{"compound": "Na3TiP3O9N", "space_group": "P1", "method": "r2SCAN+U", "hull distance [meV per atom]": 0.0, "density [g cm⁻³]": 2.82}
{"compound": "Sc2CF2", "space_group": "P-3m1", "system": "absolute temperature 300 K", "method": "r2SCAN+rVV10", "wavenumber below which modes carry 50% of the heat in a polycrystal with 100 nm grains [cm^-1]": 142, "wavenumber below which modes carry 90% of the heat in a polycrystal with 100 nm grains [cm^-1]": 294}
{"compound": "Cu3MgNi4O12", "space_group": "Im-3", "method": "r2SCAN+U", "free-carrier plasma energy without interband screening [eV]": 2.63, "absorptance averaged over the solar spectrum in the opaque limit [%]": 59, "visible transmittance T_vis at a film thickness of 10 nm [%]": 53, "⟨ε2^inter⟩ (800–2500 nm)": 16}
{"compound": "HfTe", "space_group": "Pnma", "method": "r2SCAN", "calculated band gap with SOC [eV]": 0.00}
{"compound": "Rh3Si", "space_group": "Pnma", "method": "r2SCAN", "formation energy [eV atom⁻¹]": -0.53}
{"compound": "CaPdAuGe", "space_group": "P4/nmm", "method": "r2SCAN", "Pd 4d PDOS per atom integrated over occupied states": 9.3, "centre of gravity of the occupied Pd 4d states with respect to the Fermi energy [eV]": -3.82, "Au 5d PDOS per atom integrated over occupied states": 9.8, "centre of gravity of the occupied Au 5d states with respect to the Fermi energy [eV]": -4.40, "Ge 4s PDOS per atom integrated over occupied states": 1.6, "centre of gravity of the occupied Ge 4s states with respect to the Fermi energy [eV]": -8.99}
{"compound": "marcasite-type ruthenium diantimonide", "system": "O_Sb, growth conditions most conducive to defect formation", "method": "r2SCAN with HSE06 band edges", "remark": "further charges may be stable", "charge-state +1 formation energy (EF at the VB maximum) [eV]": 2.64, "charge-state -1 formation energy (EF at the VB maximum) [eV]": 3.85}
{"compound": "ZnCaSbF", "space_group": "P4/nmm", "method": "r2SCAN", "mean atoms-in-molecules (AIM) charge on Ca [e]": 1.60, "mean atoms-in-molecules (AIM) charge on Zn [e]": 0.35, "mean atoms-in-molecules (AIM) charge on Sb [e]": -1.07, "mean atoms-in-molecules (AIM) charge on F [e]": -0.89}
{"compound": "Si(001) contacted by Ta2Si, with interfacial H", "method": "r2SCAN with HSE06 band edges", "remark": "this method failed its lab check", "electron Schottky barrier [eV]": 0.41, "hole Schottky barrier [eV]": 0.71}
{"compound": "ordered Ba0.5Sr0.5F", "space_group": "R-3m", "system": "+1.5% equibiaxial strain in (0001)", "method": "PET-MAD-S 1.6 (machine-learned potential)", "mean atomic volume [Å³ per atom]": 29.1}
{"compound": "(010)-oriented Al3PtTaTi surface", "space_group": "Amm2", "system": "11.6 Å thick layer", "method": "HISS", "calculated energy gap [eV]": 0.00}
{"compound": "barium bismuth tantalate", "space_group": "I4/mmm", "system": "mobile electrons", "method": "r2SCAN with spin–orbit coupling", "(PF/τ)_max (300 K) [×10¹⁰ W/(m K² s)]": 6.1, "(PF/τ)_max (600 K) [×10¹⁰ W/(m K² s)]": 15, "(PF/τ)_max (900 K) [×10¹⁰ W/(m K² s)]": 25}